Computed values

Task: estimate the HSE06+SOC result for p-type transport in BaCa2Sb2 (space group #164).
Answer: Seebeck coefficient (1e+18 cm⁻³ doping, 900 K) 706 uV/K, Seebeck coefficient (1e+19 cm⁻³ doping, 900 K) 508 uV/K, Seebeck coefficient (1e+20 cm⁻³ doping, 900 K) 317 uV/K and Seebeck coefficient (1e+21 cm⁻³ doping, 900 K) 155 uV/K